orthorhombic VWN3 (No. 29) by r²SCAN => unit cell volume (20 atoms) 203.2 Å³
berthierite (FeSb2S4) (Pnma) by PET-OMat-S (machine-learned potential) => unit cell volume 571.5 Å³, number of atoms in the cell 28
orthorhombic TaMo3 (No. 71) by PET-OMAD-S (machine-learned potential) => unit cell volume 126.4 Å³, number of formula units Z 2
tetragonal Ba3Ta2O7 (No. 139) by HSE => unit cell volume (24 atoms) 358.8 Å³
trigonal Y2S3 (No. 164) by rVV10 => unit cell volume 119.1 Å³, number of formula units Z 1
WMoN2 (Pnnm) by PET-OMAD-S (machine-learned potential) (remark: doubtful: the cells may differ in a second way, such as a distortion that only some of them made, so their differences needn't come from the stated change) => unit cell volume 78.98 Å³, number of formula units Z 2
tetragonal VWGe2Si2 (No. 123) by SevenNet-0 (machine-learned potential) => unit cell volume 84.54 Å³, number of atoms in the cell 6, volume per atom 14.09 Å³
cubic TiGeF6 (No. 225) by r²SCAN => unit cell volume (32 atoms) 550.4 Å³
tetragonal SrIr2As2 (No. 139) by GGA-PBEsol => unit cell volume 196.3 Å³, number of formula units Z 2, volume per atom 19.63 Å³
monoclinic ordered HgBeTe1.9375Se0.0625 (No. 5) by HSEsol => unit cell volume 3447 Å³, number of atoms in the cell 128, volume per atom 26.93 Å³
rhombohedral Eu2SI2 (No. 166) by r2SCAN+rVV10 => unit cell volume (hexagonal axes, 15 atoms) 518.4 Å³, volume per atom 34.56 Å³
tetragonal CuNi6Al (No. 123) by SevenNet-0 (machine-learned potential) => unit cell volume 88.73 Å³, number of formula units Z 1
monoclinic Cs12PbHg11Sb12Se36 (No. 8) by HSEsol => unit cell volume (144 atoms) 4668 Å³
orthorhombic V5B6 (No. 65) by r²SCAN => unit cell volume (Z = 2) 189.9 Å³
orthorhombic MnInBr3 (No. 62) by r2SCAN+U+rVV10 => unit cell volume (Z = 4) 565.6 Å³, volume per atom 28.28 Å³
Hf3GeO8 (P-4m2) by MACE-MPA-0 (machine-learned potential) => unit cell volume 132.8 Å³, number of formula units Z 1